## Cu$_{2}$ZnSiSSe$_{3}$ [Cm, #8], (0 1 0)-oriented surface, 7.7 Å thick film
DFT (LDA) results
surface electron affinity: 4.27 eV

## AgNb$_{3}$O$_{8}$ [Ibam, #72], antisite Ag on the Nb sublattice (AgNb), 8j site at (0.24, 0.23, 0)
r2SCAN with HSE06 band edges results
number of unpaired spins in charge state +1: 1
number of unpaired spins in charge state 0: 2
number of unpaired spins in charge state -1: 1
number of unpaired spins in charge state -2: 0.00
number of unpaired spins in charge state -3: 1
number of unpaired spins in charge state -4: 0.00